| crystal | space group | functional | number of electrons in occupied 3p states per K atom | DOS-weighted average of E − E_VBM over occupied K 3p states [eV] | number of electrons in occupied 3d states per Ni atom | DOS-weighted average of E − E_VBM over occupied Ni 3d states [eV] | number of electrons in occupied 4p states per Br atom | DOS-weighted average of E − E_VBM over occupied Br 4p states [eV] |
|---|---|---|---|---|---|---|---|---|
| K3NiBrF6 | P4/mbm, tetragonal | r²SCAN+U | 6.0 | -10.98 | 7.7 | -4.75 | 5.8 | -0.26 |